At the HISS level, the YTlSSe (11-20) surface (P6_3mc) (8.0-Å-thick slab) shows a theoretical smallest direct gap of 2.924 eV.
At the mBEEF level, SnPtO4 (Cmmm) (remark: doubtful: the gap is so narrow that the bands may be crossed or inverted) shows a theoretical smallest direct gap of 0.032 eV.
At the r2SCAN+SOC level, MgCdZnTe3 (Cm) shows a theoretical smallest direct gap of 1.617 eV.
According to DFT-LDA, Al2B3N5 (I-4m2) (+2% biaxial strain in the (100) plane, other dimensions held) has a theoretical smallest direct gap of 3.123 eV.
At the HSE level, AgAlGeSe4 (I-4) shows a theoretical smallest direct gap of 2.512 eV.
According to HSE, 36H-SiC (P3m1) (shear strain of +2.25% between the [0001] and [11-20] directions) has a theoretical smallest direct gap of 3.867 eV, an energy relative to the unstrained cell of 2.815 meV/atom and a shear stress of 3.896 GPa. Measurements on unstrained SiC (cubic, F-43m) find a smallest direct gap of 6.0 eV (300 K).
At the evGW0@r2SCAN level, Hf2Sn2S7Se (P3m1) shows a theoretical smallest direct gap of 2.289 eV.
According to PBE0, C6HCl2N3O6 (C2) has a theoretical smallest direct gap of 4.758 eV.
At the PBEsol+U level, CdZn4S3Te2 (R3m) (+1.5% isotropic strain within the (11-20) plane) shows a theoretical smallest direct gap of 0.224 eV.
According to r²SCAN, Ag6AsPS8 (Pm) (cell parameters taken from Ag6AsPSe8) has a theoretical smallest direct gap of 0.841 eV.
At the B3PW91 level, Mg2Hg2ZnTe5 (I-4m2) shows a theoretical smallest direct gap of 1.662 eV.
At the DFT-LDA level, InGaPAs (Pmm2) shows a theoretical smallest direct gap of 0.310 eV.
At the HSEsol+SOC level, the Ba2AuP (11-20) surface (R-3m) (4.6-Å-thick slab) shows a theoretical smallest direct gap of 1.592 eV.
At the HISS+SOC level, Na3Li3TePo2 (Imm2) (+1.5% uniaxial strain along [001]) shows a theoretical smallest direct gap of 2.088 eV.
At the GW (G0W0 from r2SCAN) level, Na2Tl3Br5 (C2/m) shows a theoretical smallest direct gap of 4.470 eV.
According to DD-PBE0, Zn2SiO4 phase III (+1% isotropic strain within the (010) plane) has a theoretical smallest direct gap of 6.298 eV. Measurements on unstrained Zn2SiO4 (willemite, R-3) find a band gap of 5.4 eV.